Simulation summary

1. orthorhombic BeSiAsP (I212121, #24), O_{As}: r²SCAN with HSE06 band edges N_unpaired (q = +1) 0.00, N_unpaired (q = 0) 1, N_unpaired (q = -1) 0.00
2. tetragonal zircon BiVO4 (I41/amd, #141), Va_{O}: r²SCAN with HSE06 band edges (remark: further charges may be stable) N_unpaired (q = +2) 0.00, N_unpaired (q = +1) 1, N_unpaired (q = 0) 0.00
3. ZnRh2O4 spinel, Cl_{O}: r²SCAN with HSE06 band edges N_unpaired (q = +1) 0.00, N_unpaired (q = 0) 1, N_unpaired (q = -1) 2
4. Zr3Sn2Se8 (C2/m), Zr vacancy, site 2a at 0 0 0: r²SCAN+rVV10 with HSE06 band edges (remark: further charges may be stable) N_unpaired (q = +1) 1, N_unpaired (q = 0) 0.00, N_unpaired (q = -2) 0.00, N_unpaired (q = -4) 0.00
5. 4H-SnS2, Ga_{Sn}: r²SCAN+rVV10 with HSE06 band edges N_unpaired (q = +1) 0.00, N_unpaired (q = 0) 1, N_unpaired (q = -1) 0.00
6. rhombohedral MgCdSe2 (R3m, #160), N_{Se}, Wyckoff site 3a, x = 0, y = 0, z = 0.37: r²SCAN+rVV10 with HSE06 band edges (remark: further charges may be stable) N_unpaired (q = 0) 1, N_unpaired (q = -1) 0.00
7. monoclinic AgIn(SO4)2 (C2/m, #12), Va_{Ag}: r²SCAN with HSE06 band edges (remark: further charges may be stable) N_unpaired (q = 0) 1, N_unpaired (q = -1) 0.00
8. arsenopyrite-type RhP2 (P21/c, #14), O_{P}, on the 4e position, fractional coordinates 0.34, 0.62, 0.13: r²SCAN with HSE06 band edges (remark: further charges may be stable) N_unpaired (q = +1) 0.00, N_unpaired (q = 0) 1
9. alumotantite (AlTaO4), Al_{Ta}: r²SCAN with HSE06 band edges (remark: further charges may be stable) N_unpaired (q = 0) 2, N_unpaired (q = -1) 1, N_unpaired (q = -2) 0.00
10. Ca2Hf7O16 (R-3), Al on Hf's site, site 18f at 0.0 0.37 0.89: r²SCAN with HSE06 band edges N_unpaired (q = +1) 0.00, N_unpaired (q = 0) 1, N_unpaired (q = -1) 0.00
11. CuAu-ordered Ga2AsP (P-4m2), interstitial P: r²SCAN with HSE06 band edges N_unpaired (q = +1) 0.00, N_unpaired (q = 0) 1, N_unpaired (q = -1) 0.00
12. orthorhombic GeAsSe (Pnna, #52), Sb_{Se}: r²SCAN+rVV10 with HSE06 band edges N_unpaired (q = +1) 0.00, N_unpaired (q = 0) 1, N_unpaired (q = -1) 0.00
13. triclinic ZnGa3ON3 (P1, #1), Va_{Ga}, Wyckoff site 1a, x = 0.5, y = 0.0, z = 0.51: r²SCAN with HSE06 band edges (remark: further charges may be stable) N_unpaired (q = +3) 0.00, N_unpaired (q = +1) 0.00, N_unpaired (q = 0) 1, N_unpaired (q = -1) 2, N_unpaired (q = -2) 1
14. rhombohedral RbLuO2 (R-3m, #166), Zr_{Lu}: r²SCAN with HSE06 band edges (remark: further charges may be stable) N_unpaired (q = +1) 0.00, N_unpaired (q = 0) 1
15. monoclinic Ga7BN8 (Cm, #8), N_{Ga}, Wyckoff 4b, (x, y, z) = (0.27, 0.25, 0.51): r²SCAN with HSE06 band edges (remark: further charges may be stable) N_unpaired (q = +2) 0.00, N_unpaired (q = +1) 1, N_unpaired (q = 0) 0.00
16. hexagonal BaZn(BO3)F (P-6, #174), Li_{Zn}: r²SCAN with HSE06 band edges (remark: further charges may be stable) N_unpaired (q = 0) 1, N_unpaired (q = -1) 0.00